We ran r2SCAN+rVV10 on PbCd4Te5 in Imm2, #44 and found that its formation energy is -0.43 eV/atom.
When CaZnPH in R-3m is calculated with hybrid DFT (HSE06) (remark: doubtful: it includes the strain energy of another functional's geometry), the formation energy is -0.76 eV/atom.
When Li6SbAs in P4/nmm, #129 (2/2 superlattice) is calculated with PET-MAD-S 1.6+D3(BJ) (machine-learned potential), the formation energy is -0.80 eV/atom.
We ran MACE-MPA-0 (machine-learned potential) on Sr2PdSe in R-3m, #166 and found that its formation energy is -1.19 eV/atom.
We ran DFT (r2SCAN) on BaCaAg10 in Pmmm and found that its formation energy is -0.16 eV/atom.
We ran DFT (PBEsol) on MoW3 in Immm, #71 and found that its formation energy is -0.01 eV/atom.
We ran mBEEF on C2HgN2S2 in Cmce, #64 (remark: doubtful: it includes the strain energy of another functional's geometry) and found that its formation energy is 0.63 eV/atom. In the lab, C2HgN2S2 (C2/m) shows a formation enthalpy of 200.8 kJ/mol (298.15 K).
When Ca2Mg3La in P4/mmm, #123 is calculated with DFT (PBEsol), the formation energy is -0.08 eV/atom.